Simulation summary

Ni₂GeSi (space group Pmc2₁) was studied in MACE-MPA-0 (machine-learned potential), where its conventional cell volume (8 atoms) equals 102.9 Å³.

MgZrZn2 (space group P4/mmm) was studied in r²SCAN+SOC, where its volume of the conventional unit cell (4 atoms) equals 70.73 Å³.

AuSrLiC₄ (space group P1) was studied in r2SCAN, where its unit-cell volume (7 atoms) equals 121.8 Å³ and its volume per atom equals 17.40 Å³.

In₂Cd₃F₈ (space group C2/m) was studied in r²SCAN+rVV10, where its unit-cell volume (Z = 2) equals 492.2 Å³.

Within r2SCAN, MnHg₂PN₄ (space group Fmm2) is found to have a cell volume V (32 atoms) of 412.9 Å³.

Within r²SCAN+rVV10, TlSbSe₂ (space group P-1) is found to have a volume of the conventional unit cell of 465.0 Å³ and a number of atoms in the cell of 16.

ZnCu₂GeTe₃S (space group Cm) was studied in r²SCANh, where its unit cell volume equals 395.7 Å³ and its number of formula units Z equals 2.

C21H30CuF6Sb (space group R3) was studied in r²SCAN+rVV10, where its unit cell volume (hexagonal axes) equals 1481 Å³ and its number of formula units Z equals 3.

Within HSE06, Ge7Sn (space group Cm) is found to have a cell volume V of 390.1 Å³, a number of atoms in the cell of 16 and a volume per atom of 24.38 Å³.

Within r2SCAN, Ba2EuS6 (space group C2) is found to have a unit cell volume of 466.7 Å³ and a number of formula units Z of 2.

Within r2SCAN, Nb₆Sc₅ZnO₂₄ (space group P1) is found to have a volume of the unit cell (36 atoms) of 419.4 Å³ and a volume per atom of 11.65 Å³.

Within r2SCAN, GaIrLa₃ (space group P-1) is found to have a unit cell volume of 292.1 Å³ and a number of formula units Z of 2.